Computed values

According to PET-MAD-S 1.6+D3(BJ) (machine-learned potential), CsPb2F5 [I4/mmm] has a volume of the conventional unit cell (16 atoms) of 305.3 Å³ and a volume per atom of 19.08 Å³.
According to PET-OMat-S+D3(BJ) (machine-learned potential), K2PbSeTe [P21/m] has a volume of the conventional unit cell of 399.7 Å³, a number of atoms in the cell of 10 and a volume per atom of 39.97 Å³.
At the MACE-MPA-0 (machine-learned potential) level, BaCa3Au6Cu2 [R3m] shows a volume of the conventional unit cell (hexagonal axes) of 781.7 Å³ and a number of formula units Z of 3.
According to DFT-r2SCAN, Co$_{2}$RhS$_{4}$ [Imma, no. 74] has a volume of the conventional unit cell (Z = 4) of 448.8 Å³.
According to SevenNet-0 (machine-learned potential), Hf$_{3}$Pb [Cmcm, no. 63] (remark: doubtful) has a volume of the conventional unit cell of 360.2 Å³ and a number of atoms in the cell of 16.
According to r2SCAN+rVV10, GST-415 (Ge$_{4}$SbTe$_{5}$) [Immm, no. 71] has a volume of the conventional unit cell (Z = 2) of 539.8 Å³ and a volume per atom of 26.99 Å³.
At the DFT-r2SCAN level, La$_{2}$Ni$_{3}$CuAs$_{4}$ [P$\bar{4}$m2, no. 115] shows a volume of the conventional unit cell (Z = 1) of 173.0 Å³.
At the rVV10 level, HfReSe$_{2}$Te$_{2}$ [P$\bar{6}$m2, no. 187] shows a volume of the conventional unit cell of 156.0 Å³ and a number of formula units Z of 1.